Sr<sub>2</sub>Ag<sub>4</sub>In<sub>3</sub>Al (#115); r²SCAN; Poisson ratio: 0.40; density: 6.62 g/cm³; hydrostatic bulk modulus: 54.8 GPa; longitudinal sound speed: 3.29 km/s
Mg<sub>3</sub>AgIn<sub>12</sub> (#123); r²SCAN; Poisson ratio: 0.43; density: 6.72 g/cm³; hydrostatic bulk modulus: 46.6 GPa